r2SCAN run on BaCdLaO6Ta (Cm, No. 8) finished: mean Bader basin volume (Ba) = 22.0 Å³, mean Bader basin volume (La) = 19.2 Å³, mean Bader basin volume (Cd) = 13.7 Å³, mean Bader basin volume (Ta) = 8.9 Å³, mean Bader basin volume (O) = 13.4 Å³
r2SCAN run on InPt2Tb (P6_3/mmc, No. 194) finished: mean Bader basin volume (Tb) = 16.1 Å³, mean Bader basin volume (Pt) = 23.4 Å³, mean Bader basin volume (In) = 17.9 Å³
r2SCAN+rVV10 run on C14H12O4 (P-1, No. 2) finished: mean Bader basin volume (C) = 10.0 Å³, mean Bader basin volume (H) = 4.9 Å³, mean Bader basin volume (O) = 16.2 Å³
r2SCAN run on RhScYZn (F-43m, No. 216) finished: mean Bader basin volume (Y) = 15.0 Å³, mean Bader basin volume (Sc) = 11.9 Å³, mean Bader basin volume (Rh) = 28.8 Å³, mean Bader basin volume (Zn) = 21.7 Å³
r2SCAN run on BaBi2Pd5 (Immm, No. 71) finished: mean Bader basin volume (Ba) = 25.9 Å³, mean Bader basin volume (Pd) = 20.2 Å³, mean Bader basin volume (Bi) = 24.5 Å³
r2SCAN run on Cl3Nd3O6U (P6_3/m, No. 176) finished: mean Bader basin volume (Nd) = 16.5 Å³, mean Bader basin volume (U) = 14.0 Å³, mean Bader basin volume (O) = 12.2 Å³, mean Bader basin volume (Cl) = 25.5 Å³
r2SCAN+U run on Cu2O9PbSe3 (P-1, No. 2) finished: mean Bader basin volume (Pb) = 22.5 Å³, mean Bader basin volume (Cu) = 10.4 Å³, mean Bader basin volume (Se) = 15.1 Å³, mean Bader basin volume (O) = 14.0 Å³
r2SCAN run on CeRhIrGe2 (P4/nmm) finished: mean Bader basin volume (Ce) = 19.7 Å³, mean Bader basin volume (Rh) = 19.3 Å³, mean Bader basin volume (Ir) = 22.5 Å³, mean Bader basin volume (Ge) = 14.9 Å³
r2SCAN run on Cu12Y (I4/mmm, No. 139) finished: mean Bader basin volume (Y) = 14.6 Å³, mean Bader basin volume (Cu) = 12.8 Å³
r2SCAN run on ClF2Na (R-3m, No. 166) finished: mean Bader basin volume (Na) = 8.7 Å³, mean Bader basin volume (Cl) = 26.4 Å³, mean Bader basin volume (F) = 15.9 Å³
r2SCAN run on Cu3Zn2Ga8 (P2/m) finished: mean Bader basin volume (Cu) = 13.3 Å³, mean Bader basin volume (Zn) = 15.7 Å³, mean Bader basin volume (Ga) = 17.1 Å³
r2SCAN run on BaMgIrAl2 (P4/mmm) finished: mean Bader basin volume (Ba) = 29.4 Å³, mean Bader basin volume (Mg) = 8.8 Å³, mean Bader basin volume (Ir) = 52.2 Å³, mean Bader basin volume (Al) = 14.2 Å³
r2SCAN+rVV10 run on Sc(NO3)2(OH)·3H2O (P-1, No. 2) finished: mean Bader basin volume (Sc) = 8.3 Å³, mean Bader basin volume (N) = 5.7 Å³, mean Bader basin volume (H) = 1.7 Å³, mean Bader basin volume (O) = 15.8 Å³
r2SCAN run on Fe5TiV4 (P4/mmm, No. 123) finished: mean Bader basin volume (Ti) = 10.2 Å³, mean Bader basin volume (V) = 10.7 Å³, mean Bader basin volume (Fe) = 15.1 Å³
r2SCAN+rVV10 run on Tl2OsBr2Cl4 (C2/m) finished: mean Bader basin volume (Tl) = 29.4 Å³, mean Bader basin volume (Os) = 14.1 Å³, mean Bader basin volume (Br) = 30.4 Å³, mean Bader basin volume (Cl) = 26.7 Å³
r2SCAN run on GaInRh4Sc2 (P4/mmm, No. 123) finished: mean Bader basin volume (Sc) = 9.6 Å³, mean Bader basin volume (Rh) = 19.1 Å³, mean Bader basin volume (In) = 15.7 Å³, mean Bader basin volume (Ga) = 13.1 Å³
r2SCAN run on Al5RhSc6 (Cmmm, No. 65) finished: mean Bader basin volume (Sc) = 12.0 Å³, mean Bader basin volume (Rh) = 28.3 Å³, mean Bader basin volume (Al) = 25.0 Å³
r2SCAN run on BaPdSn4 (Cmcm) finished: mean Bader basin volume (Ba) = 26.8 Å³, mean Bader basin volume (Pd) = 21.9 Å³, mean Bader basin volume (Sn) = 28.1 Å³
r2SCAN run on SrYSe2F (P4/nmm) finished: mean Bader basin volume (Sr) = 17.7 Å³, mean Bader basin volume (Y) = 15.8 Å³, mean Bader basin volume (Se) = 37.0 Å³, mean Bader basin volume (F) = 14.0 Å³
r2SCAN+rVV10 run on BiCs2LaS4 (P2/m, No. 10) finished: mean Bader basin volume (Cs) = 36.8 Å³, mean Bader basin volume (La) = 21.4 Å³, mean Bader basin volume (Bi) = 22.9 Å³, mean Bader basin volume (S) = 32.9 Å³
r2SCAN run on ScMnPd2 (Fm-3m) finished: mean Bader basin volume (Sc) = 10.2 Å³, mean Bader basin volume (Mn) = 12.8 Å³, mean Bader basin volume (Pd) = 21.3 Å³
r2SCAN run on LaP5 (P2_1/m, No. 11) finished: mean Bader basin volume (La) = 22.0 Å³, mean Bader basin volume (P) = 22.2 Å³
r2SCAN run on AlCMn2Y (Cmcm, No. 63) finished: mean Bader basin volume (Y) = 14.8 Å³, mean Bader basin volume (Mn) = 16.8 Å³, mean Bader basin volume (Al) = 12.9 Å³, mean Bader basin volume (C) = 15.4 Å³
r2SCAN run on CoSi2Y2 (C2/m, No. 12) finished: mean Bader basin volume (Y) = 16.0 Å³, mean Bader basin volume (Co) = 16.2 Å³, mean Bader basin volume (Si) = 23.1 Å³
r2SCAN run on Mg8Zr (I4/mmm, No. 139) finished: mean Bader basin volume (Mg) = 17.0 Å³, mean Bader basin volume (Zr) = 64.3 Å³
r2SCAN run on AuCa2Zn5 (Cmcm, No. 63) finished: mean Bader basin volume (Ca) = 14.2 Å³, mean Bader basin volume (Au) = 33.4 Å³, mean Bader basin volume (Zn) = 19.0 Å³
r2SCAN+rVV10 run on BiPSnSr2 (P2_1/m, No. 11) finished: mean Bader basin volume (Sr) = 21.9 Å³, mean Bader basin volume (Sn) = 37.6 Å³, mean Bader basin volume (Bi) = 48.8 Å³, mean Bader basin volume (P) = 39.3 Å³
r2SCAN+rVV10 run on ScHf3Te8 (R-3m) finished: mean Bader basin volume (Sc) = 11.5 Å³, mean Bader basin volume (Hf) = 14.8 Å³, mean Bader basin volume (Te) = 40.2 Å³
r2SCAN run on F12K4Mg3Na (Im-3m, No. 229) finished: mean Bader basin volume (K) = 17.9 Å³, mean Bader basin volume (Na) = 6.9 Å³, mean Bader basin volume (Mg) = 4.4 Å³, mean Bader basin volume (F) = 14.7 Å³
r2SCAN+rVV10 run on C4I8OY9 (Pmmn, No. 59) finished: mean Bader basin volume (Y) = 15.2 Å³, mean Bader basin volume (C) = 22.3 Å³, mean Bader basin volume (O) = 12.8 Å³, mean Bader basin volume (I) = 44.9 Å³
r2SCAN run on NiRh4V4 (I4/mmm, No. 139) finished: mean Bader basin volume (V) = 10.7 Å³, mean Bader basin volume (Ni) = 11.2 Å³, mean Bader basin volume (Rh) = 16.1 Å³
r2SCAN+rVV10 run on BaBr6LaTl (P-31c, No. 163) finished: mean Bader basin volume (Tl) = 33.9 Å³, mean Bader basin volume (Ba) = 28.9 Å³, mean Bader basin volume (La) = 21.8 Å³, mean Bader basin volume (Br) = 44.6 Å³